First-principles data

Task: estimate the r²SCAN result for AuCu3-type MgPd3.
Answer: cell volume V (4 atoms) 60.76 Å³